Fe<sub>3</sub>Ni(100) slab in Immm, 8.6-Å-thick slab
functional: PBEsol
surface energy: 2.70 J/m²

Hf<sub>3</sub>Si<sub>2</sub>(301) slab in P4/mbm
functional: PBEsol
surface energy: 2.42 J/m²

NaAu<sub>2</sub>Tl(11-20) slab in P6<sub>3</sub>/mmc
functional: r2SCAN
surface energy: 0.42 J/m²

TiSn15H64 in P1, (010) surface
functional: r2SCAN+rVV10
surface energy: 0.08 J/m²

TiW<sub>2</sub>Au(102) slab in P4<sub>2</sub>/mmc
functional: r2SCAN
surface energy: 2.50 J/m²

SrSn<sub>2</sub>Sb<sub>2</sub>(0001) slab in R-3m
functional: r2SCAN
surface energy: 0.21 J/m²

Pd<sub>3</sub>Pt<sub>2</sub>(107) slab in I4/mmm
functional: r2SCAN
surface energy: 1.71 J/m²

MgZnS<sub>2</sub>(11-20) slab in P3m1, 7.8-Å-thick slab
functional: HSE06
surface energy: 0.48 J/m²

TaNb38O40 in P1, (-111) surface
functional: r2SCAN
surface energy: 2.03 J/m²

Ba<sub>2</sub>Pd<sub>3</sub>AuSb<sub>4</sub>(112) slab in P-4m2, top layer PdSb, then Ba<sub>2</sub>PdAuSb<sub>2</sub>
functional: r2SCAN+rVV10
surface energy: 0.82 J/m²

molybdenum tetraboride(10-11) slab in R-3m
functional: LDA
surface energy: 2.78 J/m²

ScWN<sub>3</sub>(10-10) slab in R3c
functional: r2SCAN
surface energy: 1.75 J/m²

MgCd<sub>2</sub>Te<sub>3</sub>(010) slab in Cc, top layer MgCdTe<sub>2</sub>, then Cd<sub>2</sub>Te<sub>2</sub>
functional: r2SCAN+rVV10
surface energy: 0.42 J/m²

CaCu<sub>2</sub>O<sub>2</sub>(100) slab in I4<sub>1</sub>/amd
functional: r2SCAN+rVV10
remark: may be polar
surface energy: 1.15 J/m²

Hf2TaGe2 in P4/mbm, (221) surface
functional: r2SCAN
surface energy: 2.07 J/m²

BaGeP<sub>2</sub>(110) slab in I-42d, 15.2-Å-thick slab
functional: PET-OMAD-S (machine-learned potential)
surface energy: 0.51 J/m²

La<sub>3</sub>NiAlS<sub>7</sub>(11-20) slab in P6<sub>3</sub>, top layer La, then La
functional: r2SCAN
surface energy: 0.80 J/m²

K<sub>19</sub>BaO(CN<sub>2</sub>)<sub>8</sub>F<sub>3</sub>(010) slab in Cm
functional: r2SCAN+rVV10
remark: may be polar
surface energy: 0.43 J/m²

La<sub>4</sub>C<sub>5</sub>Cl<sub>2</sub>(100) slab in C2/m
functional: r2SCAN
surface energy: 0.67 J/m²

Rb<sub>2</sub>K<sub>2</sub>CdP<sub>2</sub>(11-20) slab in R-3m, 8.7-Å-thick slab
functional: SG4
remark: doubtful: it includes the strain energy of another functional's geometry
surface energy: 0.26 J/m²

Bi<sub>5</sub>Ti<sub>2</sub>Ta<sub>15</sub>Nb<sub>2</sub>O<sub>54</sub>(10-1) slab in P1
functional: r2SCAN
remark: perhaps lowered by a distortion
surface energy: 1.07 J/m²

Sr5Ti5O13 in P-1, (02-1) surface
functional: r2SCAN
surface energy: 1.16 J/m²

Si<sub>2</sub>BAs(114) slab in I-42d
functional: r2SCAN+rVV10
remark: may be polar
surface energy: 1.74 J/m²

VNiB<sub>3</sub>(113) slab in Pmma, non-spin-polarized
functional: r2SCAN
surface energy: 2.01 J/m²